Computed values

According to r²SCAN+rVV10, Na6 Se7 Si2 in C2/c, monoclinic has a unit cell volume of 1509 Å³, a number of formula units Z of 4 and a volume per atom of 25.15 Å³.

At the r²SCAN level, Ru4 Sc1 Zr3 in Pmmm, orthorhombic shows a unit cell volume (8 atoms) of 136.6 Å³ and a volume per atom of 17.08 Å³.

At the MACE-MPA-0+D3(BJ) (machine-learned potential) level, Bi3 Sb2 Sc1 Se9 in P3m1, trigonal shows a unit cell volume of 401.4 Å³ and a number of formula units Z of 1.

According to HSE, Eu2NiCuAs2 in P-6m2 has a unit cell volume (Z = 1) of 128.2 Å³.